Rh-Li-Cu compound RhLiCu4 (F-43m, no. 216) / PET-MAD-S 1.6 (machine-learned potential) / volume of the conventional unit cell 300.3 Å³ / number of formula units Z 4
chromium iridium oxide (CrIrO4) (Cmmm, no. 65) / DFT (r2SCAN) / volume of the conventional unit cell (Z = 2) 121.6 Å³
SrNb2O6 (P-31m) / DFT-PBEsol / volume of the conventional unit cell (9 atoms) 128.0 Å³ / volume per atom 14.22 Å³
cubic RbMnF3 / DFT-PBEsol / volume of the conventional unit cell 74.33 Å³ / number of formula units Z 1
hafnium iron cobalt antimonide (Hf2FeCoSb2) (I-42d, no. 122) / DFT-PBE / volume of the conventional unit cell (24 atoms) 454.3 Å³
Y4Pt3Ag (Pm) / DFT (r2SCAN) / volume of the conventional unit cell (Z = 1) 180.9 Å³ / volume per atom 22.61 Å³
potassium magnesium titanium chloride (KMgTiCl6) (C2/c, no. 15) / r²SCAN+U+rVV10 / volume of the conventional unit cell 956.5 Å³ / number of formula units Z 4
Mo-Al compound Mo5Al (Cmmm, no. 65) / PET-OMat-S (machine-learned potential) / volume of the conventional unit cell 186.8 Å³ / number of formula units Z 2 / volume per atom 15.56 Å³
Zr-Ag-Au-Zn compound Zr2AgAuZn4 (Amm2, no. 38) / MACE-MPA-0 (machine-learned potential) / volume of the conventional unit cell (16 atoms) 280.5 Å³
MgGeO3 (C2/m, no. 12) / PET-MAD-S 1.6 (machine-learned potential) / volume of the conventional unit cell 216.5 Å³ / number of formula units Z 4
Ca-Cd-Cu compound CaCdCu (P4/nmm, no. 129) / DFT-PBEsol / volume of the conventional unit cell (Z = 2) 132.7 Å³
calcium lead sulfide (CaPb4S5) (Immm, no. 71) / DFT (r2SCAN) / volume of the conventional unit cell 521.1 Å³ / number of formula units Z 2 / volume per atom 26.05 Å³
Co-Ni-Pd compound CoNiPd2 (Pmm2, no. 25) / DFT (r2SCAN) (remark: doubtful: it relaxed to a cell whose proportions differ from the given one's by over 8%) / volume of the conventional unit cell 104.3 Å³ / number of atoms in the cell 8
SrZnOS (P6_3mc, no. 186) / DFT (r2SCAN) / volume of the conventional unit cell 153.4 Å³ / number of atoms in the cell 8
NbSbCl (R3m, no. 160) / PBE+D3(BJ) / volume of the conventional unit cell (hexagonal axes) 200.4 Å³ / number of atoms in the cell 9
ordered Ba0.5Ca0.5Te2 (P4/nbm, no. 125) / DFT-PBE / volume of the conventional unit cell (12 atoms) 425.0 Å³
strontium tin lead sulfide (Sr4SnPbS6) (C2, no. 5) / DFT (r2SCAN) / volume of the conventional unit cell 650.5 Å³ / number of formula units Z 2
SrMg2SnSi (I4mm) / r²SCAN+D3(BJ)-ATM+SOC / volume of the conventional unit cell 248.9 Å³ / number of atoms in the cell 10
potassium sodium antimonide (KNa2Sb) (R3m, no. 160) / OFR2 / volume of the conventional unit cell (hexagonal axes, Z = 3) 441.1 Å³
Mg-Sc-Ir-Pt compound MgScIrPt (F-43m, no. 216) / PET-OMAD-S (machine-learned potential) / volume of the conventional unit cell 252.0 Å³ / number of formula units Z 4
copper cadmium tin sulfide (Cu4CdSnS6) (P2/m, no. 10) / PET-OMat-S (machine-learned potential) / volume of the conventional unit cell (Z = 1) 209.4 Å³
FeAu (R-3m) / DFT (r2SCAN) / volume of the conventional unit cell (hexagonal axes, Z = 3) 90.85 Å³
lithium silver oxide (LiAgO2) (C2/m, no. 12) / hybrid DFT (HSE06) / volume of the conventional unit cell 87.19 Å³ / number of atoms in the cell 8
Rb-In-Bi compound Rb2InBi (Cmcm, no. 63) / DFT (r2SCAN) / volume of the conventional unit cell (Z = 4) 671.2 Å³ / volume per atom 41.95 Å³
Pb4Zn2Se5Te (P-3m1, no. 164) / hybrid DFT (HSE06) / volume of the conventional unit cell 317.6 Å³ / number of formula units Z 1
strontium titanium iron oxide (Sr2TiFeO6) (Fm-3m, no. 225) / DFT (r2SCAN) (remark: doubtful: the run may have ended in a false, metastable or unconverged electronic or spin state) / volume of the conventional unit cell 454.2 Å³ / number of atoms in the cell 40
Si3B4O12 (R3) / DFT-PBE / volume of the conventional unit cell (hexagonal axes, Z = 3) 1551 Å³ / volume per atom 27.21 Å³
Ti3B4C2 (R-3m) / DFT (r2SCAN) / volume of the conventional unit cell (hexagonal axes, Z = 3) 242.2 Å³
WC-type NbN (P-6m2) / DFT (r2SCAN) / volume of the conventional unit cell (2 atoms) 21.72 Å³ / volume per atom 10.86 Å³
Y-Hf-Zr-Zn compound Y4HfZrZn6 (C2/m, no. 12) / SG4 / volume of the conventional unit cell 487.6 Å³ / number of formula units Z 2 / volume per atom 20.32 Å³
Ag3TeF (R3, no. 146) / DFT-PBEsol / volume of the conventional unit cell (hexagonal axes, 15 atoms) 309.5 Å³ / volume per atom 20.63 Å³
titanium rhodium germanide (TiRhGe) (P6_3/mmc, no. 194) / OFR2 / volume of the conventional unit cell (Z = 2) 86.81 Å³